Calculations on monoclinic Tl2Hg3Br8 (space group C2/m) with r²SCAN+rVV10 yield an atomic volume of 34.3 Å³ per atom.